Calculated properties

[DFT (LDA)] CaF2-type PtGa2: unit cell volume (Z = 4) = 204.8 Å³, volume per atom = 17.07 Å³